DFT (PBEsol) run on ScVSi2 in Pmc21 finished: unit cell volume = 119.5 Å³, number of atoms in the cell = 8
CHGNet 0.3.0 (machine-learned potential) run on 8H-ZnS finished: unit cell volume (Z = 8) = 323.9 Å³, volume per atom = 20.24 Å³
DFT (r2SCAN) run on Au2GeS3 in Imm2 (remark: doubtful: it relaxed to a cell whose proportions differ from the given one's by over 8%) finished: unit cell volume = 277.3 Å³, number of formula units Z = 2, volume per atom = 23.11 Å³
SevenNet-l3i5 (machine-learned potential) run on Ru₂RhPt in P2/m finished: unit cell volume = 57.71 Å³, number of atoms in the cell = 4
DFT (PBE) run on TaNbP2 in Pmm2 finished: unit cell volume (4 atoms) = 64.17 Å³
DFT (r2SCAN) run on L10 FeNi in P4/mmm finished: unit cell volume (2 atoms) = 22.32 Å³, volume per atom = 11.16 Å³
DFT (PBEsol) run on Ca2CdH6 in I4/mmm finished: unit cell volume (18 atoms) = 196.0 Å³
GFN1-xTB (tight binding) run on bct Si in I4/mmm finished: unit cell volume (8 atoms) = 185.1 Å³
r²SCAN+rVV10 run on C₃₂H₂₂F₁₀N₂O₆ in P1̄ finished: unit cell volume = 707.8 Å³, number of atoms in the cell = 72
CHGNet 0.3.0 (machine-learned potential) run on GaAlS₃ in C2/m finished: unit cell volume (20 atoms) = 385.8 Å³
DFT (PBE) run on In₂AlP₂As in P3m1 finished: unit cell volume (Z = 1) = 152.5 Å³
DFT (PBE) run on WN in P6₃mc finished: unit cell volume = 47.12 Å³, number of atoms in the cell = 4